Calculated properties

With r2SCAN+rVV10, we obtain for PbSb2O6 (space group P-31m) a conventional cell volume of 130.7 Å³ and a number of atoms in the cell of 9. Calculations on AgZr₂ (space group I4/mmm) with EAM (force field) (remark: doubtful: it relaxed to a cell whose proportions differ from the given one's by over 8%) yield a conventional cell volume (6 atoms) of 128.4 Å³. Calculations on NbPt₂ (space group Fd-3m) with DFT-LDA yield a conventional cell volume of 383.5 Å³ and a number of formula units Z of 8. Calculations on Mg₂S₂Se₃Zn₃ (space group Imm2) with HSE06 hybrid DFT yield a conventional cell volume of 459.9 Å³ and a number of atoms in the cell of 20.